Calculated properties

crystal	space group	case	method	remark	substitution energy [eV]
Fe2Pd5	No. 2	substitutional Al on the Fe site (Al_Fe), 1-in-8 replacement	HSE06	doubtful: the cells may be in different spin or electronic states, so their differences needn't come from the stated change	-1.76
MgCd3Hg2Te6	No. 1	substitutional P on the Te site (P_Te) (site 1 of 6), 1-in-12 replacement	r²SCAN+D4+SOC	doubtful: it includes the strain energy of another functional's geometry	1.49
PbSnSTe	No. 2	substitutional As on the Te site (As_Te) (next to 4 Pb and 2 Sn), 1-in-8 replacement	r2SCAN	doubtful: it includes the strain energy of another functional's geometry	0.73
AgCu2O4	No. 15	substitutional Cd on the Cu site (Cd_Cu), 1-in-8 replacement	N12	doubtful: it includes the strain energy of another functional's geometry	0.20